DFT results

[MACE-MPA-0 (machine-learned potential)] HfTaC2 (R-3m, no. 166): cell volume (hexagonal axes) = 140.8 Å³, number of formula units Z = 3, volume per atom = 11.73 Å³